AlSbTeSe2 [Pnma] was studied in r²SCAN+rVV10, where its unit cell volume (Z = 4) equals 527.2 Å³.
Within DFT (PBEsol), Cs3Au2I [P4/mmm] is found to have a cell volume V of 236.4 Å³ and a number of atoms in the cell of 6.